First-principles data

Calculations on InGaScN₃ [P2₁, no. 4] with PET-OMat-S+D3(BJ) (machine-learned potential) yield a unit cell volume of 164.8 Å³, a number of atoms in the cell of 12 and a volume per atom of 13.73 Å³.

With r²SCAN+rVV10, we obtain for Mo₂CoAs₃ [P6̄m2, no. 187] a unit cell volume of 181.8 Å³, a number of formula units Z of 2 and a volume per atom of 15.15 Å³.

With EAM (force field), we obtain for Cu₄Ag₂Al₉ [C2/m, no. 12] a unit cell volume (30 atoms) of 466.5 Å³ and a volume per atom of 15.55 Å³.

With r2SCAN meta-GGA, we obtain for HfCoAl₂ [Cmcm, no. 63] a unit cell volume (Z = 4) of 244.0 Å³.

With DFT (PBE), we obtain for ordered K₀.₅Li₀.₅TaO₃ [R3, no. 146] a unit cell volume (hexagonal axes) of 387.3 Å³ and a number of atoms in the cell of 30.

Calculations on TaBSe [R3̄m, no. 166] with r²SCAN+rVV10 yield a unit cell volume (hexagonal axes, Z = 6) of 270.5 Å³.

With DFT-LDA, we obtain for Rb2ZnO2 [I4/mmm] a unit cell volume (Z = 2) of 211.2 Å³ and a volume per atom of 21.12 Å³.

With DFT (PBE), we obtain for CoNiSi₄ [Pmmn, no. 59] a unit cell volume of 155.9 Å³ and a number of atoms in the cell of 12.